DFT results

| crystal | space group | system | theory | remark | r2SCAN+U Boltzmann-transport lattice thermal conductivity κ_lat at 300 K, averaged over x, y and z, with the mass of one element artificially changed [W/m·K] | maximum directional κ_lat at T = 300 K from the phonon BTE with r²SCAN+U force constants and an artificial mass for one element [W/m·K] | κ_lat along the lowest-conductivity axis (T = 300 K, BTE, r²SCAN+U, mass of one atomic species changed) [W/m·K] | κL,max/κL,min at 300 K with the mass of one element modified (r²SCAN+U, BTE) | average isotopically pure lattice thermal conductivity at 300 K (BTE, r2SCAN+U, atomic mass of one element modified) [W/m·K] | κL along a at 300 K (r2SCAN+U BTE, one element's mass changed) [W/m·K] |
|---|---|---|---|---|---|---|---|---|---|---|
| cubic MgMo₂O₄ | Fd3̄m | temperature: 300, mass of: Mg, mass: 40.1 | Boltzmann equation in r2SCAN+U, with Mg's mass set to 40.1 | without scattering by spins | 31.47 | 31.47 | 31.47 | 1.00 | 33.56 | 31.47 |